Calculated properties

According to MACE-MPA-0 (machine-learned potential), Ti5TaAl2C4 in P-3m1 has a unit cell volume of 153.9 Å³, a number of formula units Z of 1 and a volume per atom of 12.83 Å³. At the DFT (r2SCAN) level, Eu3MgSe2Te2 in R3m shows a unit cell volume (hexagonal axes, 24 atoms) of 707.8 Å³ and a volume per atom of 29.49 Å³. At the DFT (r2SCAN) level, W2Mn21C6 in Fm-3m shows a unit cell volume (116 atoms) of 1219 Å³ and a volume per atom of 10.51 Å³. According to DFT (r2SCAN), ordered MoGe0.5Si1.5 in Aem2 has a conventional cell volume of 331.1 Å³ and a number of atoms in the cell of 24. At the r²SCAN+D3(BJ) level, arsenic sulfoiodide (AsSI) in C2/m shows a unit cell volume (12 atoms) of 333.0 Å³. At the DFT (r2SCAN) level, Sr4BiTeSBr in I-4m2 shows a unit cell volume (16 atoms) of 557.4 Å³. At the DFT-LDA level, RbAlF2Cl2 in P4/mmm shows a cell volume of 109.4 Å³, a number of formula units Z of 1 and a volume per atom of 18.24 Å³. At the DFT (r2SCAN) level, YMg14Bi in Amm2 shows a cell volume V of 757.1 Å³ and a number of atoms in the cell of 32. According to DFT (r2SCAN), Pd5Au2Cu in I4/mmm has a volume of the conventional unit cell (Z = 2) of 243.9 Å³ and a volume per atom of 15.24 Å³. According to PET-MAD-S 1.6+D3(BJ) (machine-learned potential), AuAgBrI in P3m1 has a cell volume (Z = 3) of 348.0 Å³ and a volume per atom of 29.00 Å³. At the DFT (r2SCAN) level, Zr24RuW7N48 in Cm shows a cell volume of 1995 Å³ and a number of formula units Z of 2. According to DFT (r2SCAN), WRu7 in P-6m2 has a volume of the conventional unit cell of 110.2 Å³, a number of atoms in the cell of 8 and a volume per atom of 13.77 Å³.